Simulation summary

With r2SCAN+rVV10, we obtain for monoclinic Li3InCl6 (space group C2/m) a unit-cell volume (20 atoms) of 410.8 Å³ and a volume per atom of 20.54 Å³.
With r²SCAN, we obtain for CeMn2Si2 (space group I4/mmm, #139) a cell volume V (10 atoms) of 178.1 Å³.
Calculations on S$_2$Sc$_3$Se$_2$ (space group C2/m) with r2SCAN+rVV10 yield a cell volume (14 atoms) of 294.0 Å³.
Calculations on Co$_4$Cu$_6$NiPdRu$_2$ (space group Amm2) with GGA-PBEsol yield a cell volume V (Z = 2) of 323.9 Å³.
Calculations on O$_2$Si (space group P6$_4$22) with GGA-PBE yield a unit cell volume (9 atoms) of 125.5 Å³.
With r²SCAN, we obtain for Ag3Bi3NpS8 (space group R-3m) a volume of the conventional unit cell (hexagonal axes, 45 atoms) of 1058 Å³.
With PET-OMat-S (machine-learned potential), we obtain for AsCa$_4$Cd (space group P4/mmm) a volume of the conventional unit cell of 198.5 Å³ and a number of atoms in the cell of 6.
With SevenNet-l3i5 (machine-learned potential), we obtain for LuKF4 (space group P4/mmm) a cell volume (6 atoms) of 89.59 Å³.
Calculations on Al$_6$As$_2$P$_3$Sb (space group C2) with GGA-PBEsol yield a cell volume (Z = 2) of 542.2 Å³.
With PET-MAD-S 1.6 (machine-learned potential), we obtain for Ag3Al5 (space group Cm) a volume of the unit cell of 261.5 Å³, a number of atoms in the cell of 16 and a volume per atom of 16.35 Å³.
Calculations on GaMgRh$_2$ (space group P4/mmm) with r²SCAN yield a unit cell volume of 56.20 Å³ and a number of formula units Z of 1.
With r2SCAN+rVV10, we obtain for La$_2$NSb (space group Cmce) a unit cell volume (Z = 8) of 856.6 Å³.